First-principles data

DFT-HSE06 predicts that the lithium calcium tin fluoride Li2CaSnF8 (I-4) has a calculated bandgap of 7.24 eV.
DFT-r2SCAN gives ordered Ba0.25Sr0.75HgIn (Pm) a mean first-shell distance at the Hg site of 3.007 Å.
DFT-r2SCAN gives L10 NiPd (P4/mmm) an enthalpy of formation of 0.04 eV per atom.
DFT-r2SCAN gives Co3Cu5 (P4/nmm) an enthalpy of formation of 0.02 eV per atom.
DFT-r2SCAN gives ordered Hf0.5Ti2.5N2 (C2/m) an elastic constant C44 of 132 GPa, an elastic constant C55 of 88.7 GPa, an elastic constant C66 of 135 GPa, an elastic constant C15 of -20.6 GPa, an elastic constant C25 of -2.7 GPa and an elastic constant C35 of 14.4 GPa.
r2SCAN+rVV10 predicts that the (0001) facet of holmium antimonide Ho5Sb3 (P63/mcm) (terminated by 2 Ho, with Ho3Sb3 beneath) has a work function Φ of 3.10 eV.
r2SCAN+U gives the manganese molybdenum oxide Mn2Mo3O8 (P63mc) a molybdenum electric field gradient (Vzz) of -7.56 ×10²¹ V/m², an asymmetry parameter of the electric field gradient at Mo of 0.37, a magnitude of the Mo quadrupole coupling constant of 4.02 MHz and a position of the highest-frequency peak in the molybdenum NQR spectrum of 1.18 MHz.
r2SCAN+rVV10 predicts that the tungsten nickel phosphide WNi3P4 (P-6m2) has an enthalpy of formation of -0.47 eV per atom.